Calculated properties

- Cs3LaI6 [P42/m]: r2SCAN+rVV10 unit-cell volume (Z = 2) 960.8 Å³
- Hf<sub>3</sub>Co<sub>2</sub>In<sub>4</sub> [P-6, no. 174]: DFT-r2SCAN unit cell volume 168.1 Å³, number of atoms in the cell 9
- manganese(II) pyroarsenate [C2/m, no. 12]: DFT-HSE06 (remark: not the ground state) conventional cell volume (22 atoms) 280.2 Å³
- InB<sub>4</sub>N<sub>2</sub>Sb<sub>3</sub> [R3m, no. 160]: BEEF-vdW cell volume V (hexagonal axes) 477.6 Å³, number of formula units Z 3
- WRu8 [I4/mmm]: BEEF-vdW unit-cell volume (Z = 2) 255.9 Å³
- zinc indium telluride [I-4, no. 82]: B3LYP cell volume V (14 atoms) 516.5 Å³
- TaOF<sub>2</sub> [P4/mmm, no. 123]: DFT-r2SCAN unit cell volume 64.01 Å³, number of formula units Z 1, volume per atom 16.00 Å³
- Mg<sub>8</sub>Cu<sub>2</sub>AlZn [P422, no. 89]: DFT (LDA) unit cell volume (Z = 1) 222.3 Å³
- Pd<sub>4</sub>Se [Cmcm, no. 63]: DFT-r2SCAN unit-cell volume (20 atoms) 350.2 Å³
- Ca<sub>2</sub>Ni<sub>3</sub>CuGaSi [P3m1, no. 156]: MACE-MPA-0 (machine-learned potential) cell volume V 143.7 Å³, number of formula units Z 1, volume per atom 17.96 Å³
- zinc tin arsenide [R3m, no. 160]: PBE+D3(BJ) cell volume V (hexagonal axes) 301.4 Å³, number of formula units Z 3, volume per atom 25.11 Å³
- brookite (titania): DFT-r2SCAN conventional cell volume (24 atoms) 257.3 Å³